Task: estimate the DFT-r2SCAN result for O1 Si1 Y1 (space group #166).
Answer: vibrational entropy (50 K) 3.0 J/(mol K), vibrational entropy (100 K) 14.7 J/(mol K), vibrational entropy (200 K) 42.0 J/(mol K), vibrational entropy (298 K) 64.8 J/(mol K), vibrational entropy (600 K) 112.2 J/(mol K) and vibrational entropy (1000 K) 149.4 J/(mol K)

Q: What does DFT-r2SCAN give for double perovskite Ba2MgMoO6?
A: The vibrational entropy (50 K) is 15 J/(mol K), the vibrational entropy (100 K) is 56 J/(mol K), the vibrational entropy (200 K) is 144 J/(mol K), the vibrational entropy (298 K) is 216 J/(mol K), the vibrational entropy (600 K) is 370 J/(mol K) and the vibrational entropy (1000 K) is 492 J/(mol K).

Q: What does DFT-r2SCAN give for GdScSi (gadolinium scandium silicide) (space group #139)?
A: The vibrational entropy (50 K) is 9.9 J/(mol K), the vibrational entropy (100 K) is 33.0 J/(mol K), the vibrational entropy (200 K) is 72.3 J/(mol K), the vibrational entropy (298 K) is 99.3 J/(mol K), the vibrational entropy (600 K) is 150.0 J/(mol K) and the vibrational entropy (1000 K) is 187.8 J/(mol K).

Task: estimate the DFT-r2SCAN result for Ba3PdAl10O20 (barium palladium aluminum oxide) (space group #12).
Answer: vibrational entropy (50 K) 37 J/(mol K), vibrational entropy (100 K) 129 J/(mol K), vibrational entropy (200 K) 347 J/(mol K), vibrational entropy (298 K) 551 J/(mol K), vibrational entropy (600 K) 1027 J/(mol K) and vibrational entropy (1000 K) 1431 J/(mol K)

Q: What does DFT-r2SCAN give for hexagonal Pd2Ge (space group #189)?
A: The vibrational entropy (50 K) is 15.6 J/(mol K), the vibrational entropy (100 K) is 44.1 J/(mol K), the vibrational entropy (200 K) is 87.0 J/(mol K), the vibrational entropy (298 K) is 114.9 J/(mol K), the vibrational entropy (600 K) is 166.2 J/(mol K) and the vibrational entropy (1000 K) is 204.0 J/(mol K).

Q: What does r²SCAN+rVV10 give for Ba2AlSbSe5 (space group Cmc21)?
A: The vibrational entropy (50 K) is 62.1 J/(mol K), the vibrational entropy (100 K) is 156.6 J/(mol K), the vibrational entropy (200 K) is 286.2 J/(mol K), the vibrational entropy (298 K) is 370.8 J/(mol K), the vibrational entropy (600 K) is 523.8 J/(mol K) and the vibrational entropy (1000 K) is 637.2 J/(mol K).

Q: What does DFT-r2SCAN give for NaCaAsO4 (space group Pnma)?
A: The vibrational entropy (50 K) is 8.4 J/(mol K), the vibrational entropy (100 K) is 35.7 J/(mol K), the vibrational entropy (200 K) is 95.2 J/(mol K), the vibrational entropy (298 K) is 143.5 J/(mol K), the vibrational entropy (600 K) is 247.1 J/(mol K) and the vibrational entropy (1000 K) is 331.8 J/(mol K).

Task: estimate the r²SCAN+U result for YCoF5 (yttrium cobalt fluoride) (space group #15).
Answer: vibrational entropy (50 K) 15.4 J/(mol K), vibrational entropy (100 K) 53.2 J/(mol K), vibrational entropy (200 K) 126.7 J/(mol K), vibrational entropy (298 K) 182.7 J/(mol K), vibrational entropy (600 K) 295.4 J/(mol K) and vibrational entropy (1000 K) 382.2 J/(mol K)

Task: estimate the DFT-r2SCAN result for Ba3 F3 N1 (space group #11).
Answer: vibrational entropy (50 K) 32.9 J/(mol K), vibrational entropy (100 K) 93.1 J/(mol K), vibrational entropy (200 K) 186.9 J/(mol K), vibrational entropy (298 K) 250.6 J/(mol K), vibrational entropy (600 K) 368.2 J/(mol K) and vibrational entropy (1000 K) 457.1 J/(mol K)

Task: estimate the DFT-r2SCAN result for Sc4TiN4 (scandium titanium nitride) (space group #87).
Answer: vibrational entropy (50 K) 2.7 J/(mol K), vibrational entropy (100 K) 20.7 J/(mol K), vibrational entropy (200 K) 83.7 J/(mol K), vibrational entropy (298 K) 144.9 J/(mol K), vibrational entropy (600 K) 280.8 J/(mol K) and vibrational entropy (1000 K) 390.6 J/(mol K)

Q: What does DFT-r2SCAN give for GdPt2Si2 (space group P4/nmm)?
A: The vibrational entropy (50 K) is 24.5 J/(mol K), the vibrational entropy (100 K) is 65.5 J/(mol K), the vibrational entropy (200 K) is 128.5 J/(mol K), the vibrational entropy (298 K) is 172.5 J/(mol K), the vibrational entropy (600 K) is 255.5 J/(mol K) and the vibrational entropy (1000 K) is 318.5 J/(mol K).

Task: estimate the DFT-r2SCAN result for LiErS2 (lithium erbium sulfide) (space group #166).
Answer: vibrational entropy (50 K) 10.8 J/(mol K), vibrational entropy (100 K) 36.8 J/(mol K), vibrational entropy (200 K) 86.0 J/(mol K), vibrational entropy (298 K) 121.2 J/(mol K), vibrational entropy (600 K) 188.0 J/(mol K) and vibrational entropy (1000 K) 238.4 J/(mol K)

Task: estimate the DFT-r2SCAN result for Ca3Gd4O9 (calcium gadolinium oxide) (space group #146).
Answer: vibrational entropy (50 K) 37 J/(mol K), vibrational entropy (100 K) 118 J/(mol K), vibrational entropy (200 K) 278 J/(mol K), vibrational entropy (298 K) 403 J/(mol K), vibrational entropy (600 K) 658 J/(mol K) and vibrational entropy (1000 K) 856 J/(mol K)

Q: What does r²SCAN+U give for FeCrIrO6 (iron chromium iridium oxide) (space group #163)?
A: The vibrational entropy (50 K) is 7.2 J/(mol K), the vibrational entropy (100 K) is 32.4 J/(mol K), the vibrational entropy (200 K) is 96.3 J/(mol K), the vibrational entropy (298 K) is 154.8 J/(mol K), the vibrational entropy (600 K) is 288.0 J/(mol K) and the vibrational entropy (1000 K) is 396.9 J/(mol K).

Task: estimate the DFT-r2SCAN result for Be1 Cu2 Ge1 S4 (space group #121).
Answer: vibrational entropy (50 K) 18.4 J/(mol K), vibrational entropy (100 K) 60.8 J/(mol K), vibrational entropy (200 K) 143.2 J/(mol K), vibrational entropy (298 K) 208.0 J/(mol K), vibrational entropy (600 K) 336.8 J/(mol K) and vibrational entropy (1000 K) 436.0 J/(mol K)

Task: estimate the r²SCAN+rVV10 result for Ag2 Hg1 S3 Sn1 Te1 (space group #8).
Answer: vibrational entropy (50 K) 85.6 J/(mol K), vibrational entropy (100 K) 164.0 J/(mol K), vibrational entropy (200 K) 274.4 J/(mol K), vibrational entropy (298 K) 347.2 J/(mol K), vibrational entropy (600 K) 482.4 J/(mol K) and vibrational entropy (1000 K) 583.2 J/(mol K)

Q: What does r²SCAN+rVV10 give for SnI2O6F2 (space group P21)?
A: The vibrational entropy (50 K) is 24 J/(mol K), the vibrational entropy (100 K) is 73 J/(mol K), the vibrational entropy (200 K) is 168 J/(mol K), the vibrational entropy (298 K) is 246 J/(mol K), the vibrational entropy (600 K) is 411 J/(mol K) and the vibrational entropy (1000 K) is 544 J/(mol K).

Q: What does r²SCAN+U give for Co1 O4 Sb2 (space group #84)?
A: The vibrational entropy (50 K) is 18.9 J/(mol K), the vibrational entropy (100 K) is 53.2 J/(mol K), the vibrational entropy (200 K) is 117.6 J/(mol K), the vibrational entropy (298 K) is 168.7 J/(mol K), the vibrational entropy (600 K) is 276.5 J/(mol K) and the vibrational entropy (1000 K) is 361.9 J/(mol K).

Task: estimate the r²SCAN+rVV10 result for Be1 Cu2 Si1 Te4 (space group #121).
Answer: vibrational entropy (50 K) 40.0 J/(mol K), vibrational entropy (100 K) 105.6 J/(mol K), vibrational entropy (200 K) 207.2 J/(mol K), vibrational entropy (298 K) 277.6 J/(mol K), vibrational entropy (600 K) 410.4 J/(mol K) and vibrational entropy (1000 K) 511.2 J/(mol K)

Q: What does r²SCAN+rVV10 give for SrZnSb (strontium zinc antimonide) (space group #12)?
A: The vibrational entropy (50 K) is 18.9 J/(mol K), the vibrational entropy (100 K) is 52.5 J/(mol K), the vibrational entropy (200 K) is 98.4 J/(mol K), the vibrational entropy (298 K) is 126.9 J/(mol K), the vibrational entropy (600 K) is 178.5 J/(mol K) and the vibrational entropy (1000 K) is 216.6 J/(mol K).

Q: What does r²SCAN+rVV10 give for antifluorite Na2Te?
A: The vibrational entropy (50 K) is 17.7 J/(mol K), the vibrational entropy (100 K) is 48.6 J/(mol K), the vibrational entropy (200 K) is 93.0 J/(mol K), the vibrational entropy (298 K) is 121.5 J/(mol K), the vibrational entropy (600 K) is 172.8 J/(mol K) and the vibrational entropy (1000 K) is 210.9 J/(mol K).

Task: estimate the r²SCAN+U result for CoGe(BO3)2 (space group R-3).
Answer: vibrational entropy (50 K) 3 J/(mol K), vibrational entropy (100 K) 19 J/(mol K), vibrational entropy (200 K) 71 J/(mol K), vibrational entropy (298 K) 122 J/(mol K), vibrational entropy (600 K) 249 J/(mol K) and vibrational entropy (1000 K) 362 J/(mol K)

Task: estimate the r²SCAN+U result for quadruple perovskite YMn3Al4O12.
Answer: vibrational entropy (50 K) 8 J/(mol K), vibrational entropy (100 K) 48 J/(mol K), vibrational entropy (200 K) 164 J/(mol K), vibrational entropy (298 K) 284 J/(mol K), vibrational entropy (600 K) 568 J/(mol K) and vibrational entropy (1000 K) 808 J/(mol K)

Task: estimate the r²SCAN+rVV10 result for Ba5 O2 P2 (space group #69).
Answer: vibrational entropy (50 K) 70.2 J/(mol K), vibrational entropy (100 K) 159.3 J/(mol K), vibrational entropy (200 K) 285.3 J/(mol K), vibrational entropy (298 K) 368.1 J/(mol K), vibrational entropy (600 K) 520.2 J/(mol K) and vibrational entropy (1000 K) 633.6 J/(mol K)